DFT results

formula	symmetry	system	functional	remark	result
Mg5Pd2Cu	Pbam	Ca substituting for Mg (13-fold site), 1 in 20	rev-vdW-DF2	-	density of states within about 0.4 eV of the Fermi level 0.329 states/eV per atom
Ag3SeO3F3	#146	-	r2SCAN meta-GGA	may be too low, without LO-TO splitting	highest phonon frequency 722 cm-1
Y5Ru	P4/mmm	-	r2SCAN meta-GGA	-	calculated band gap 0.0 eV
IrP3O9 (001)	#2	top layer a half layer of Ir, then O	r2SCAN meta-GGA	-	surface energy 1.2 J/m²